Compound  Space group  Functional  Remark  Volume of the conventional unit cell (2 atoms) [Å³]
L10 CoPt  No. 123  OFR2  not the ground state  25.94